First-principles data

K1 S3 Tl1 (Cmc2<sub>1</sub>, orthorhombic) by r2SCAN+rVV10 → heat of formation -0.62 eV/atom
MgGa2Te4 (Aem2) by r²SCAN → heat of formation -0.59 eV/atom
H6 K1 Ru1 Y1 (F-43m, cubic) by r²SCAN → heat of formation -0.49 eV/atom
HfNi7 (Fm-3m) by r²SCAN → heat of formation -0.12 eV/atom
F6 Hg3 S2 Si1 (P-3m1, trigonal) by r2SCAN+rVV10 → heat of formation -1.99 eV/atom
Br8 Cd1 In3 Na3 (R-3m, rhombohedral) by r2SCAN+rVV10 → heat of formation -1.18 eV/atom
KB3S5 (P1) by HSE → heat of formation -0.70 eV/atom
In1 Pd4 Pt2 (C2/m, monoclinic) by r²SCAN → heat of formation -0.30 eV/atom
ThOSe (P4/nmm) by HSE → heat of formation -3.12 eV/atom
F10 V3 (Pmma, orthorhombic) by r2SCAN+U → heat of formation -3.06 eV/atom
Ag1 F6 Rb2 Ru1 (Fm-3m, cubic) by GGA-PBEsol → heat of formation -1.96 eV/atom
La8 Sb3 Se1 Te4 (R-3m, rhombohedral) by r2SCAN+rVV10 → heat of formation -1.80 eV/atom
Au1 Bi1 Na2 (Cmcm, orthorhombic) by BEEF-vdW → heat of formation -0.37 eV/atom
H4 Hf3 O4 (P2/c, monoclinic) by r²SCAN → heat of formation -2.21 eV/atom
spinel ZnFeCrO<sub>4</sub> (Imma, orthorhombic) by r2SCAN+U → heat of formation -1.98 eV/atom
Ba1 N2 Ti1 (P4/nmm, tetragonal) by r²SCAN → heat of formation -1.52 eV/atom
Cu3 Dy3 Sb4 (I-43d, cubic) by r²SCAN → heat of formation -0.84 eV/atom
Co1 Ir3 La2 (R-3m, rhombohedral) by MACE-MPA-0 (machine-learned potential) → heat of formation -0.58 eV/atom
ordered Mg<sub>0.2</sub>Zn<sub>0.8</sub>S<sub>0.6</sub>Te<sub>0.4</sub> (R3m, rhombohedral) by HSE → heat of formation -0.82 eV/atom
N3 Ta1 Ti1 (R-3, rhombohedral) by r²SCAN → heat of formation -1.33 eV/atom
O3 Ru1 Yb1 (Pnma, orthorhombic) by r²SCAN (remark: doubtful) → heat of formation -2.26 eV/atom
Cl2 H2 O2 Sr1 Yb1 (P3m1, trigonal) by r²SCAN → heat of formation -2.29 eV/atom
Ag1 Br6 Fr2 Ho1 (Fm-3m, cubic) by r2SCAN+rVV10 → heat of formation -1.81 eV/atom
Al1 C2 Mn4 Sn1 (P-6m2, hexagonal) by GGA-PBEsol (remark: not the ground state) → heat of formation -0.10 eV/atom
Mo1 Ta2 Ti3 (P-1, triclinic) by r²SCAN → heat of formation 0.00 eV/atom
Y2Co15Al2 (R-3m) by r²SCAN → heat of formation -0.13 eV/atom
Ba3 In5 (Cmcm, orthorhombic) by r²SCAN → heat of formation -0.63 eV/atom
Ag2 Mn1 Se4 Sn1 (I-42m, tetragonal) by SevenNet-l3i5 (machine-learned potential) → heat of formation -0.30 eV/atom
Ge3 Mn2 Rh1 Sc3 (Amm2, orthorhombic) by r²SCAN → heat of formation -0.83 eV/atom
ordered Rb<sub>0.5</sub>Li<sub>0.5</sub>MgI<sub>3</sub> (P-31m, trigonal) by r2SCAN+rVV10 → heat of formation -1.33 eV/atom
K2Sc2SnSe6 (C2/m) by r2SCAN+rVV10 → heat of formation -1.48 eV/atom
C2 Mo1 Sc1 (R-3m, rhombohedral) by r²SCAN → heat of formation -0.44 eV/atom